First-principles data

DFT-r2SCAN predicts that MgGeWO6 (#163) has a gap slope with pressure of -1.3 meV/GPa, a computed gap slope with log volume of 0.17 eV, a computed least direct gap slope with log volume of 1.05 eV and a hydrostatic bulk modulus of 130 GPa.

r2SCAN shifted to the HSE06 gap gives AcCmZr2O7 (Imma) a refractive index at 589 nm (along a) of 2.07, a refractive index at 589 nm (along b) of 2.08 and a refractive index at 589 nm (along c) of 2.07.

r2SCAN+rVV10 predicts that Ni(001) on Sr-ended SrZrO3(101) (orthorhombic perovskite structure) (remark: this method failed a lab check: a work of adhesion's change between two substrates) has a work of separation of 1.49 J/m², a work of adhesion (at most twice the metal's surface energy) of 1.49 J/m² and a contact angle of 119 degrees.

DFT (LDA) predicts that Nb6AgPd3 (#38) has a density of states within about 0.2 eV of the Fermi level of 0.792 states/eV per atom.

DFT-r2SCAN predicts that interstitial Mn in MgMo2O7 (P21/c) has a volume that one added Mn atom takes up of -8.8 Å³ and a change of the cell's net moment with one Mn atom added of 3.17 μB.

DFT-HSE06 gives a defect pair of the Cd vacancy and an As substitutional on Te (V_Cd–As_Te) in zinc-blende cadmium telluride (remark: As_Te–v_Cd(+3) can rearrange into a lower defect; As_Te–v_Cd can rearrange into a lower defect; the host may rearrange around As_Te(+1)) a binding energy (positive if they attract) (As_Te(+1) + v_Cd(0) + 2 h⁺ → As_Te–v_Cd(+3)) of 2.39 eV.

r2SCAN+rVV10 gives BaTe(100)/Ba4As2O(001), fit 2 a work of separation of 0.359 J/m², a shortest distance across of 3.45 Å and an interface dipole of 0.528 eV.

r2SCAN+DMFT at 600 K gives Sr4Ni3O9 (#150) (double counting: following, kelvin: 600) a magnetic ions' share of the states at the poorer edge of the gap by DMFT, taken as 0 if there is no gap or a wide band sets it of 0.00 %.

r2SCAN+rVV10 predicts that a (110)-oriented cobalt chromate surface (#63) (4.5 Å slab) has a magnetic moment of 0.50 μB per atom.

DFT-HSE06 predicts that CsReCl6 (#15) has a computed band gap of 0.77 eV.

DFT-r2SCAN predicts that δ-titanium hydride (#225) has a colour CIELAB (L*) of 78, a colour CIELAB (a*) of 1, a colour CIELAB (b*) of 4 and a colour CIELAB (C*) of 4.

DFT-r2SCAN gives In2AlP3 (#119) (600 K) a lattice thermal conductivity (a) of 16 W/(m K), a lattice thermal conductivity (b) of 16 W/(m K) and a lattice thermal conductivity (c) of 11 W/(m K).

DFT-r2SCAN gives Rh4SiAs3 (Pm) a colour CIELAB (L*) of 77, a colour CIELAB (a*) of -1, a colour CIELAB (b*) of 2 and a colour CIELAB (C*) of 2.

DFT-PBEsol predicts that YAl3O6 (#146) (+1.5% uniaxial strain parallel to [0001]) (remark: without LO-TO splitting) has a highest zone-center phonon of 734 cm⁻¹.

DFT-r2SCAN gives Ca4Au3Al (#25) a plasma frequency of 3.63 eV, a rms Fermi velocity of 4.51 ×10⁵ m/s, a resistivity times mean free path of 18.7 ×10⁻¹⁶ Ω m², a lowest plasma frequency of 2.81 eV, a highest plasma frequency of 4.35 eV and a resistivity times mean free path along best axis of 14.1 ×10⁻¹⁶ Ω m².

r2SCAN+rVV10 gives Tl3AgU2S6 (#12) a mean Bader basin volume (Tl) of 29.0 Å³, a mean Bader basin volume (Ag) of 20.2 Å³, a mean Bader basin volume (U) of 19.4 Å³ and a mean Bader basin volume (S) of 26.7 Å³.

r2SCAN+SOC gives Ti2Co3Si (#194) a spin magnetisation of 0.05 T.

DFT-r2SCAN predicts that Ti7SnNb4O26 (#10) has a formation energy of -3.01 eV per atom.

HSEsol predicts that ferrous pyrophosphate (#12) has a magnetic moment of 0.73 μB per atom.

MACE-MPA-0 (machine-learned potential) predicts that calcium nitride (#194) has a volume of 18.9 Å³ per atom.

DFT-r2SCAN predicts that Li4Dy3TmS8 (#166) has an energy above hull of 1 meV/atom and a density of 4.84 g/cm³.

r2SCAN+rVV10 predicts that Ca4GeSe5 (#79) has an energy above hull of 36 meV/atom, a cohesive energy of 4.52 eV/atom and a density of 4.10 g/cm³.

DFT-r2SCAN predicts that a (100)-oriented tristrontium silicate surface (#140) has a surface energy of 1.13 J/m².

HSE06+SOC predicts that holes in NaBaSbS3 (P21/c) has a Seebeck coefficient at 900 K (doping 1e+18 per cm³) of 676 μV/K, a Seebeck coefficient at 900 K (doping 1e+19 per cm³) of 478 μV/K, a Seebeck coefficient at 900 K (doping 1e+20 per cm³) of 283 μV/K and a Seebeck coefficient at 900 K (doping 1e+21 per cm³) of 104 μV/K.